1. La2Al2I [P63/mmc, No. 194]: PET-OMat-S (machine-learned potential) unit cell volume (Z = 2) 296.8 Å³
2. CuAu-ordered InGaP2 [P-4m2, No. 115]: PET-OMat-S (machine-learned potential) unit cell volume 94.24 Å³, number of formula units Z 1, volume per atom 23.56 Å³